When a (100)-oriented Al2CuAgTe4 surface [I-42m, tetragonal] (film 12.1 angstroms in thickness) is calculated with DFT (r2SCAN), the valence band maximum below the vacuum level is 5.3 eV. When CoLuGe [Pnma, orthorhombic] is calculated with DFT (r2SCAN), the logarithmic volume derivative of the magnetic moment is 2.99 and the bulk modulus (K) is 107 GPa. We ran DFT (r2SCAN) on W2Nb [I4/mmm, tetragonal] and found that its electric field gradient (EFG) V_zz at niobium nuclei is 0.92 ×10²¹ V/m², its EFG asymmetry (Nb) is 0.00, its Nb quadrupolar coupling constant C_Q (absolute value) is 7.09 MHz, its highest Nb NQR frequency is 1.18 MHz, its electric field gradient (EFG) V_zz at tungsten nuclei is -0.47 ×10²¹ V/m² and its EFG asymmetry (W) is 0.00. When Lu2Na2B2TeO10 [P21/c, monoclinic] is calculated with DFT (r2SCAN), the 5s orbital population per Te atom (occupied states) is 0.7, the occupied Te 5s band centre relative to the VBM is -9.58 eV, the 5p orbital population per Te atom (occupied states) is 1.3, the occupied Te 5p band centre relative to the VBM is -5.56 eV, the 2p orbital population per O atom (occupied states) is 5.0 and the occupied O 2p band centre relative to the VBM is -2.41 eV. We ran r2SCAN+rVV10 on Sn3Ag2Br8 [C2/m, monoclinic] and found that its ⟨q_Bader⟩(Ag) is 0.48 e, its ⟨q_Bader⟩(Sn) is 1.19 e and its ⟨q_Bader⟩(Br) is -0.57 e. When La4As3Te [Pmmm, orthorhombic] is calculated with r2SCAN+rVV10, the 5d orbital population per La atom (occupied states) is 2.0, the 4f orbital population per La atom (occupied states) is 0.2, the mean energy of the filled lanthanum 4f states measured from the Fermi level is -2.10 eV, the 4s orbital population per As atom (occupied states) is 1.5, the mean energy of the filled arsenic 4s states measured from the Fermi level is -10.32 eV and the 4p orbital population per As atom (occupied states) is 3.8. We ran DFT (LDA) on NbTaAs2 [Imm2, orthorhombic] and found that its VRH shear modulus G is 102.9 GPa, its isotropic Young's modulus in the Voigt–Reuss–Hill (VRH) scheme is 262.1 GPa, its polycrystalline Poisson's ratio ν (Hill average) is 0.274, its longitudinal acoustic velocity (polycrystalline average) is 5.608 km/s, its v_t (polycrystal) is 3.131 km/s and its Debye temperature derived from elastic moduli is 405.6 K. When Ba2RbO6At [R-3, rhombohedral] is calculated with DFT (LDA), the electron band mass is 0.67 m_e. When conduction-band electrons in NaBC6H3F5 [P21, monoclinic] is calculated with HSE06 with spin–orbit coupling, the Seebeck coefficient (1e+18 cm⁻³ doping, 300 K) is -444 uV/K, the Seebeck coefficient (1e+19 cm⁻³ doping, 300 K) is -251 uV/K and the Seebeck coefficient (1e+20 cm⁻³ doping, 300 K) is -90 uV/K. We ran DFT (r2SCAN) on NbRhO4 [P2/c, monoclinic] (for T = 600 K) and found that its κ_L ∥ a (within one 100 nm grain) is 4.2 W/m-K, its κ_L ∥ b (within one 100 nm grain) is 3.9 W/m-K and its intragrain lattice thermal conductivity along c for a grain size of 100 nm is 6.5 W/m-K. We ran DFT (r2SCAN) on Sr2HoCu2GaO7 [Ima2] and found that its Néel temperature excluding 4f moments is 226 K, its magnetic ordering temperature in the mean-field approximation with 4f moments omitted is 385 K, its Weiss temperature neglecting the 4f magnetic moments is -323 K, its bandwidth of the spin-wave dispersion is 441 meV and its highest magnon speed is 140 km/s. We ran Boltzmann transport at a constant relaxation time (r2SCAN's bands fitted to HSE06's, with spin-orbit coupling) on Hf2PbBaO6 [R3, rhombohedral] (temperature: 900, bands: hse06, doping: 19) and found that its thermoelectric power from the band structure alone for 10¹⁹ electrons/cm³ at 900 K is -540 uV/K, its conductivity effective mass m*_c for 10¹⁹ cm⁻³ n-type doping at 900 K is 0.91 m_e, its n-type complexity factor N_v*K* at 900 K and n = 10¹⁹ cm⁻³ is 3.8, its doping-optimized n-type power factor at 900 K for a 10 fs scattering time is 65.2 μW/(cm K²), its doping-optimised n-type power factor along the most favourable axis at 900 K for a 10 fs scattering time is 69.3 μW/(cm K²) and its n-type PF_best/PF_worst at 900 K and the optimal doping for the best axis is 1.2. When K_Cu in ZrCuKS3 [Cmcm, orthorhombic] (under the most favorable growth conditions for the defect) is calculated with r2SCAN with HSE06 band edges, the formation energy E_f of the defect with charge 0 for a Fermi level at the top of the valence band is 3.45 eV. When Ca3Al2O6 [P21] is calculated with r2SCANh, the calculated minimum direct energy gap is 5.72 eV, the density is 3.00 g/cm³ and the energy relative to competing phases is 85 meV atom⁻¹. Experimentally, Ca3Al2O6 (β, Pa-3) has a density of 3.04 g/cm³. When C5N4 [R3c] is calculated with rVV10, the min. optical phonon freq. at Γ (imag. as negative) is 51.85 cm^-1. When Pt2Ir2Ni3 [C2/m, monoclinic] is calculated with DFT (r2SCAN) (remark: metallic, and in good metals electrons carry most of the heat), the Pugh's ratio B/G is 2.40, the speed of sound (longitudinal) is 4.82 km/s, the transverse wave speed c_T is 2.49 km/s, the mean sound speed is 2.79 km/s, the θ_Debye is 352 K and the minimum lattice thermal conductivity κ_min is 0.98 W/m-K. We ran r2SCAN+rVV10 on Bi2MgCa2 [Cmc21, orthorhombic] and found that its specific heat capacity at constant volume c_V (T = 298 K) is 0.229 kJ/(kg K). We ran r2SCAN+rVV10 on AlGaInSb3 [Imm2, orthorhombic] and found that its square root of the per-axis mean-square displacement (MSD) of In at 0 K is 0.043 Å, its square root of the per-axis mean-square displacement (MSD) of Ga at 0 K is 0.046 Å, its square root of the per-axis mean-square displacement (MSD) of Al at 0 K is 0.055 Å and its square root of the per-axis mean-square displacement (MSD) of Sb at 0 K is 0.040 Å. When Mo3TaS4Se4 [P3m1, trigonal] is calculated with DFT (PBEsol) (remark: doubtful: it includes the strain energy of another functional's geometry), the E_form is -0.8 eV/atom. When conduction-band electrons in PrCsS2 [R-3m, rhombohedral] is calculated with hybrid DFT (HSE06), the Seebeck coefficient (1e+18 cm⁻³ doping, 300 K) is -519 uV/K, the Seebeck coefficient (1e+19 cm⁻³ doping, 300 K) is -322 uV/K, the Seebeck coefficient (1e+20 cm⁻³ doping, 300 K) is -143 uV/K and the Seebeck coefficient (1e+21 cm⁻³ doping, 300 K) is -38 uV/K. When SnGa2Rh5Ca2 [P4/mbm, tetragonal] is calculated with DFT (r2SCAN), the closest Rh–Ga contact distance is 2.45 Å, the closest Rh–Sn contact distance is 2.73 Å and the closest Ca–Ga contact distance is 2.89 Å. When a (331)-oriented AuIrLuDy surface [F-43m, cubic] is calculated with DFT (r2SCAN), the surface energy is 1.2 J/m². We ran DFT (r2SCAN) on TaMn2Si [Fm-3m, cubic] and found that its volume-specific absorption cross-section σ_abs/V of a small sphere in H₂O (400–700 nm) is 5.1 μm²/μm³ and its volume-specific absorption cross-section σ_abs/V of a small sphere in H₂O (700–1350 nm) is 1.1 μm²/μm³. When Li4InTcO6 [C2] is calculated with r2SCAN shifted to the HSE06 gap, the calculated energy difference ΔE (absorption onset minus band gap) is 0.05 eV, the threshold energy for direct absorption of 10 per micrometer is 1.69 eV and the ideal solar conversion efficiency of a 0.5 micron thick PV cell without phonon-assisted absorption is 23.0 %.